Simulation summary

formula, symmetry, theory, result
RuIr, Pmma, DFT-r2SCAN, distance to the convex hull 0.0 meV atom⁻¹; cohesion energy 6.76 eV atom⁻¹; DOS at EF 0.87 per eV per atom; Sommerfeld constant without mass enhancement 4.08 mJ/(mol K²); density 17.59 g/cm^3; DFT+SOC formation energy -0.057 eV atom⁻¹
LaY4Mg5, P4/mmm, DFT-r2SCAN, distance to the convex hull 5 meV atom⁻¹; cohesion energy 3.01 eV atom⁻¹; DOS at EF 1.05 per eV per atom; Sommerfeld constant without mass enhancement 24.7 mJ/(mol K²); density 3.59 g/cm^3